DFT results

r²SCAN predicts that K2NiF4-type F4MgRb2 (I4/mmm) has a B_0 of 47 GPa.

r²SCAN+rVV10 with HSE06 band edges gives a S_{N} center in C9H5N3 (P21/c) (Wyckoff 4e, x = 0.38, y = 0.67, z = 0.72, equilibrated with the competing phases the compound would decompose into) an energy of formation for net charge 0 with the electron chemical potential at the VBM of 1.20 eV and an energy of formation for net charge -1 with the electron chemical potential at the VBM of 4.23 eV.

r²SCAN+rVV10 predicts that SnSe(010) [Cmcm] with a Pt2B(0001) overlayer (remark: this method failed a lab check: work of separation) has an interfacial work of separation of 1.55 J m-2.

r²SCAN gives Cu4LaY5 (P4/mmm) a 450 nm reflectance of 45 %, a 550 nm reflectance of 54 %, a 633 nm reflectance of 58 % and a 650 nm reflectance of 59 %.

GGA-PBEsol gives AgKO2Tl2 (Cm) a min. optical phonon freq. at Γ (imag. as negative) of 45.06 cm^-1.

HSE gives MgNiO2 (P4/mmm) a largest site-resolved magnetic moment of 1.67 μ_B, a volume magnetization μ_0M of 0.00 T and an energy of the lowest non-ferromagnetic order relative to the ferromagnetic state of -126 meV per magnetic atom.

r²SCAN + SOC predicts that CoPt2Rh9 (P4/mmm) has an orbital moment of Co for c-axis magnetisation of 0.058 μ_B, an orbital moment of Pt for c-axis magnetisation of -0.003 μ_B and an orbital magnetic moment of platinum with spins along the a axis of -0.013 μ_B.

HSE06 + SOC predicts that hole transport in BCs3P2 (C2/c) has a Seebeck coefficient S at T = 600 K and doping concentration 1e+18 cm⁻³ of 780 uV/K, a Seebeck coefficient S at T = 600 K and doping concentration 1e+19 cm⁻³ of 582 uV/K, a Seebeck coefficient S at T = 600 K and doping concentration 1e+20 cm⁻³ of 384 uV/K and a Seebeck coefficient S at T = 600 K and doping concentration 1e+21 cm⁻³ of 187 uV/K.

r²SCAN+rVV10 gives LaInO3(001) covered by Ir(111) an interfacial spacing d of 1.74 angstrom.

HSE06+D3(BJ) predicts that CdGa2Te4 (R-3m) (same cell size and shape as MgGa2Te4) (remark: doubtful) has a computed E_g^dir of 0.508 eV.

r²SCAN gives BiMg3 (I4/mmm) a minimum Mg–Bi interatomic distance of 3.14 angstrom and a distance between nearest magnesium atoms of 3.14 angstrom.

HSE gives Ba3Bi2SSr (Immm) a computed band-gap energy of 1.04 eV.

HSE predicts that BaP (P-62m) has a high-frequency relative permittivity of 6.65, a refractive index n of 2.58, a birefringence δ of 0.336, a sub-bandgap reflectance of 0.195 and an α_e of 10.3 Å³ per formula unit.

r²SCAN predicts that FeRu5Sc2Si2 (P4/mbm) has a Sc 3d partial density of states at the Fermi level per eV per Sc atom of 0.28, a Fe 3d partial density of states at the Fermi level per eV per Fe atom of 0.27, a Ru 4d partial density of states at the Fermi level per eV per Ru atom of 0.81 and a Si 3p partial density of states at the Fermi level per eV per Si atom of 0.16.

HSE predicts that a C_{Si} center in amorphous La18.18Si18.18O63.64 (⟨…⟩ over sites) (remark: this method failed its lab check; a learned potential made the glass) has an acceptor level (0/-) above E_v of 5.00 eV, an acceptor level (0/-) below E_c of 0.84 eV, a double acceptor level (-/2-) above E_v of 3.14 eV, a double acceptor level (-/2-) below E_c of 2.70 eV, a transition level (0/2-) above E_v of 4.07 eV and a transition level (0/2-) below E_c of 1.77 eV.

r²SCAN with the coupling to phonons predicts that Al2TiZn (P4/mmm) has a linear specific heat coefficient γ_el (r2SCAN, incl. any SOC correction) of 3.23 mJ/(mol K²).

r²SCAN predicts that HfGe2O6 (P42/mnm) has a formation energy from the elements of -2.39 eV atom⁻¹.

r²SCAN+rVV10 predicts that Co2NbTe3 (P21/m) has a Co 3d partial density of states at the Fermi level per eV per Co atom of 0.41, a Nb 4d partial density of states at the Fermi level per eV per Nb atom of 0.32, a Te 5s partial density of states at the Fermi level per eV per Te atom of 0.004 and a Te 5p partial density of states at the Fermi level per eV per Te atom of 0.13.

r²SCAN predicts that Au17Ca2 (R-3m) has a (ρλ)_max (worst transport axis) of 27.1 ×10⁻¹⁶ Ω m².

r²SCAN+rVV10 predicts that Ag2Br6PbSr (R-3) has an energy above the convex hull of 52 meV per atom, an energy of cohesion of 3.19 eV atom⁻¹, a ρ_calc of 5.16 g cm⁻³ and a formation enthalpy with spin-orbit coupling of -1.135 eV atom⁻¹.

r²SCAN gives BaF6GaIn (P3m1) an effective mass of conduction electrons within the a–b plane of 0.75 m_0 and an electron effective mass along c of 0.90 m_0.

r²SCAN gives MgRu5V4 (P4/mmm) an unscreened plasma energy of the conduction electrons of 3.71 eV, a smallest principal value of unscreened ħω_p of 1.61 eV, an energy of the lowest-lying plasmon of 11.52 eV, a solar absorptance at zero transmittance of 37 %, a visible transmittance T_vis at a film thickness of 10 nm of 9 % and a spectral width of the indefinite-permittivity range of 0.00 eV.

HSE gives Ba6Br3S2Sb (C2/m) a computed E_gap with SO coupling of 0.00 eV.

r²SCAN gives Li2BaMg2Ge2 (R-3m) a Ba 5d partial density of states at the Fermi level per eV per Ba atom of 0.15, a Ge 4s partial density of states at the Fermi level per eV per Ge atom of 0.001 and a Ge 4p partial density of states at the Fermi level per eV per Ge atom of 0.079.

r²SCAN gives the (1 1 0) face of MoNb2W2 (Fmm2) (5.2 Å slab) a WF of 4.00 eV.

optB88-vdW predicts that the (0 0 1) face of BaCdO2 (Pnma) (11.9 Å slab) (remark: doubtful: it includes the strain energy of another functional's geometry) has a surface energy of 1.19 J m-2.

r²SCAN predicts that Ru4Sc3W (R-3m) has a stiffness matrix element C11 of 319 GPa, a stiffness matrix element C12 of 125 GPa, a stiffness matrix element C13 of 135 GPa, a stiffness matrix element C33 of 302 GPa, a stiffness matrix element C44 of 109 GPa and a stiffness matrix element C14 of 22.6 GPa.

r²SCAN predicts that B19 AuTi martensite (temperature: 600 K) has a size of cubic forces relative to harmonic forces in per cent for classical thermal motion of 28, a % of heat-carrying phonon scattering from 4ph processes of 19 and an off-diagonal contribution to lattice thermal conductivity in percent of 3.

r²SCAN predicts that Th2Co17 (R-3m) has a formation energy from the elements of -0.06 eV atom⁻¹.

r²SCAN predicts that Al4Co5Mg (P4/mmm) has a minimum Co–Al interatomic distance of 2.41 angstrom and a minimum Mg–Co interatomic distance of 2.59 angstrom.

PBEsol+DMFT predicts that CoInSi (P21/m) (+1% equibiaxial strain in (010)) has a largest screened d-shell local moment in the paramagnetic phase of 0.119 μ_B, a largest instantaneous d-shell magnetic moment of 1.331 μ_B and a quasi-particle mass in units of the bare band mass of 1.225.

r²SCAN predicts that Au5Mg3 (P4/mmm) has a (ρλ)_max (worst transport axis) of 11.3 ×10⁻¹⁶ Ω m².